[r2SCAN] CeCrP2N6 (No. 15): energy above hull = 79 meV/atom, cohesive energy = 5.19 eV/atom, states at Fermi level = 0.20 per eV per atom, unenhanced Sommerfeld coefficient = 4.8 mJ/(mol K²), density = 5.29 g/cm³
[r2SCAN] Ti3RuSe6 (No. 148): energy above hull = 34 meV/atom, cohesive energy = 4.68 eV/atom, states at Fermi level = 0.53 per eV per atom, unenhanced Sommerfeld coefficient = 12.5 mJ/(mol K²), density = 6.07 g/cm³
[r2SCAN] NbPd4Cu5 (No. 2): energy above hull = 69 meV/atom, cohesive energy = 4.38 eV/atom, states at Fermi level = 0.46 per eV per atom, unenhanced Sommerfeld coefficient = 10.9 mJ/(mol K²), density = 10.25 g/cm³
[r2SCAN] Sc6MnRu5 (No. 71): energy above hull = 0.0 meV/atom, cohesive energy = 5.44 eV/atom, states at Fermi level = 0.61 per eV per atom, unenhanced Sommerfeld coefficient = 17.2 mJ/(mol K²), density = 6.89 g/cm³
[r2SCAN] LaHfNi2Si2 (No. 164): energy above hull = 4 meV/atom, cohesive energy = 5.65 eV/atom, states at Fermi level = 0.52 per eV per atom, unenhanced Sommerfeld coefficient = 7.32 mJ/(mol K²), density = 7.73 g/cm³, formation energy with spin-orbit coupling = -0.833 eV/atom
[r2SCAN] Ti5Mo4In (No. 123): energy above hull = 79 meV/atom, cohesive energy = 4.94 eV/atom, states at Fermi level = 1.26 per eV per atom, unenhanced Sommerfeld coefficient = 29.7 mJ/(mol K²), density = 7.46 g/cm³
[r²SCAN+rVV10] Ca2P (No. 139): energy above hull = 71 meV/atom, cohesive energy = 3.72 eV/atom, states at Fermi level = 0.25 per eV per atom, unenhanced Sommerfeld coefficient = 1.77 mJ/(mol K²), density = 2.43 g/cm³
[r2SCAN] Cr6NiIr5 (No. 71): energy above hull = 6 meV/atom, cohesive energy = 5.30 eV/atom, states at Fermi level = 1.17 per eV per atom, unenhanced Sommerfeld coefficient = 33.0 mJ/(mol K²), density = 13.86 g/cm³, formation energy with spin-orbit coupling = -0.203 eV/atom
[r²SCAN+U] Rb3LiV2F9 (No. 12): energy above hull = 12 meV/atom, states at Fermi level = 0.18 per eV per atom, unenhanced Sommerfeld coefficient = 6.1 mJ/(mol K²), density = 4.25 g/cm³
[r2SCAN] Pd2Au5In4 (No. 10): energy above hull = 59 meV/atom, cohesive energy = 3.44 eV/atom, states at Fermi level = 0.22 per eV per atom, unenhanced Sommerfeld coefficient = 5.6 mJ/(mol K²), density = 13.35 g/cm³, formation energy with spin-orbit coupling = -0.264 eV/atom
[r2SCAN] Sc3TaRu4 (No. 139): energy above hull = 0.0 meV/atom, cohesive energy = 6.31 eV/atom, states at Fermi level = 0.42 per eV per atom, unenhanced Sommerfeld coefficient = 7.92 mJ/(mol K²), density = 9.31 g/cm³, formation energy with spin-orbit coupling = -0.661 eV/atom
[r2SCAN] W2Ru3Os3 (No. 6): energy above hull = 0.0 meV/atom, cohesive energy = 7.45 eV/atom, states at Fermi level = 0.88 per eV per atom, unenhanced Sommerfeld coefficient = 16.64 mJ/(mol K²), density = 18.08 g/cm³, formation energy with spin-orbit coupling = -0.056 eV/atom
[r2SCAN] Ba2Ag3Zn2 (No. 63): energy above hull = 64 meV/atom, cohesive energy = 2.45 eV/atom, states at Fermi level = 0.55 per eV per atom, unenhanced Sommerfeld coefficient = 9.03 mJ/(mol K²), density = 6.51 g/cm³
[r2SCAN] FePdAu (No. 12): energy above hull = 59 meV/atom, cohesive energy = 4.11 eV/atom, states at Fermi level = 0.43 per eV per atom, unenhanced Sommerfeld coefficient = 3.03 mJ/(mol K²), density = 13.1 g/cm³, formation energy with spin-orbit coupling = -0.057 eV/atom
[r2SCAN] YbAs2O6 (No. 162): energy above hull = 107 meV/atom, cohesive energy = 4.66 eV/atom, states at Fermi level = 0.33 per eV per atom, unenhanced Sommerfeld coefficient = 6.93 mJ/(mol K²), density = 6.64 g/cm³, formation energy with spin-orbit coupling = -1.905 eV/atom
[r2SCAN] Sc2MgPd2 (No. 71): energy above hull = 41 meV/atom, cohesive energy = 4.29 eV/atom, states at Fermi level = 0.74 per eV per atom, unenhanced Sommerfeld coefficient = 8.75 mJ/(mol K²), density = 5.71 g/cm³